When InLa$_4$Mg$_3$ (Im$\bar{3}$m, no. 229) is calculated with r2SCAN, harmonic, the lowest zone-centre optical mode frequency calculated with r2SCAN (negative if imaginary) is -18 cm-1, the frequency of the top phonon branch at Γ at the r2SCAN level, ignoring LO-TO splitting is 201 cm-1, the r2SCAN frequency of the softest cell-doubling mode (imaginary shown as negative) is 24 cm-1, the r2SCAN most negative phonon frequency (0 if no imaginary modes) is -18 cm-1 and the upper limit of the r2SCAN phonon spectrum is 201 cm-1.
When Ba$_2$CO$_7$Sc$_2$ (P$\bar{3}$m1, no. 164) is calculated with r2SCAN, harmonic, the lowest zone-centre optical mode frequency calculated with r2SCAN (negative if imaginary) is -120 cm-1, the frequency of the top phonon branch at Γ at the r2SCAN level, ignoring LO-TO splitting is 1445 cm-1, the r2SCAN frequency of the softest cell-doubling mode (imaginary shown as negative) is -120 cm-1, the r2SCAN most negative phonon frequency (0 if no imaginary modes) is -120 cm-1 and the upper limit of the r2SCAN phonon spectrum is 1511 cm-1.
We ran r2SCAN, harmonic on BeCl$_4$Li$_2$ (Pnma, no. 62) and found that its lowest zone-centre optical mode frequency calculated with r2SCAN (negative if imaginary) is 52 cm-1, its frequency of the top phonon branch at Γ at the r2SCAN level, ignoring LO-TO splitting is 605 cm-1, its r2SCAN frequency of the softest cell-doubling mode (imaginary shown as negative) is 33 cm-1, its r2SCAN most negative phonon frequency (0 if no imaginary modes) is 0 cm-1, its upper limit of the r2SCAN phonon spectrum is 641 cm-1 and its average phonon frequency ⟨ω⟩ calculated with r2SCAN is 234 cm-1.
We ran r2SCAN, harmonic on Ba$_2$HfO$_6$Ti (Fm$\bar{3}$m, no. 225) and found that its lowest zone-centre optical mode frequency calculated with r2SCAN (negative if imaginary) is 123 cm-1, its frequency of the top phonon branch at Γ at the r2SCAN level, ignoring LO-TO splitting is 786 cm-1, its r2SCAN frequency of the softest cell-doubling mode (imaginary shown as negative) is 90 cm-1, its r2SCAN most negative phonon frequency (0 if no imaginary modes) is 0 cm-1, its upper limit of the r2SCAN phonon spectrum is 786 cm-1 and its average phonon frequency ⟨ω⟩ calculated with r2SCAN is 296 cm-1.
We ran r2SCAN+rVV10, harmonic on AsTe (Fm$\bar{3}$m, no. 225) and found that its lowest zone-centre optical mode frequency calculated with r2SCAN (negative if imaginary) is 148 cm-1, its frequency of the top phonon branch at Γ at the r2SCAN level, ignoring LO-TO splitting is 148 cm-1, its r2SCAN frequency of the softest cell-doubling mode (imaginary shown as negative) is 36 cm-1, its r2SCAN most negative phonon frequency (0 if no imaginary modes) is 0 cm-1, its upper limit of the r2SCAN phonon spectrum is 162 cm-1 and its average phonon frequency ⟨ω⟩ calculated with r2SCAN is 96 cm-1.
We ran r2SCAN, harmonic on Ga$_5$Ni (I4/mcm, no. 140) (element: Ga) and found that its lowest zone-centre optical mode frequency calculated with r2SCAN (negative if imaginary) is 67 cm-1, its frequency of the top phonon branch at Γ at the r2SCAN level, ignoring LO-TO splitting is 271 cm-1, its r2SCAN frequency of the softest cell-doubling mode (imaginary shown as negative) is 50 cm-1, its r2SCAN most negative phonon frequency (0 if no imaginary modes) is 0 cm-1, its upper limit of the r2SCAN phonon spectrum is 279 cm-1 and its average phonon frequency ⟨ω⟩ calculated with r2SCAN is 138 cm-1.
We ran r2SCAN+rVV10, harmonic on Cu$_3$Te$_4$Zn (I$\bar{4}$2m, no. 121) and found that its lowest zone-centre optical mode frequency calculated with r2SCAN (negative if imaginary) is 59 cm-1, its frequency of the top phonon branch at Γ at the r2SCAN level, ignoring LO-TO splitting is 196 cm-1, its r2SCAN frequency of the softest cell-doubling mode (imaginary shown as negative) is 34 cm-1, its r2SCAN most negative phonon frequency (0 if no imaginary modes) is 0 cm-1, its upper limit of the r2SCAN phonon spectrum is 199 cm-1 and its average phonon frequency ⟨ω⟩ calculated with r2SCAN is 128 cm-1.